cubic BaNbO3; isotropic Eliashberg theory in r2SCAN; isotropic Eliashberg T_c (r2SCAN, SOC-corrected where applicable): 0.0 K
WSi [P213], spin-orbit: if heavy; Eliashberg theory (on r2SCAN's linear response, with PBEsol's spin-orbit correction); isotropic Eliashberg T_c (r2SCAN, SOC-corrected where applicable): 9.2 K; T_c (anisotropic Eliashberg, r2SCAN, any SOC correction included): 9.1 K; electron-phonon coupling strength: 1.01; logarithmically averaged phonon energy ħω_log: 13.6 meV; γ (r2SCAN, with SOC correction if any): 5.01 mJ/(mol K²); intrinsic London penetration depth from r²SCAN, with any correction for spin-orbit coupling: 75 nm
LiNbB4 [No. 71], spin-orbit: if heavy; isotropic Eliashberg theory in r2SCAN; isotropic Eliashberg T_c (r2SCAN, SOC-corrected where applicable): 1.1 K